Calculated properties

| Crystal | Symmetry | Functional | Fermi-level DOS projected onto Sc 3d orbitals (per eV per Sc atom) | Fermi-level DOS projected onto Ni 3d orbitals (per eV per Ni atom) | Fermi-level DOS projected onto Ru 4d orbitals (per eV per Ru atom) | Fermi-level DOS projected onto In 5s orbitals (per eV per In atom) | Fermi-level DOS projected onto In 5p orbitals (per eV per In atom) |
|---|---|---|---|---|---|---|---|
| Sc4NiRu2In | R-3m | r2SCAN meta-GGA | 0.31 | 0.38 | 0.27 | 0.036 | 0.37 |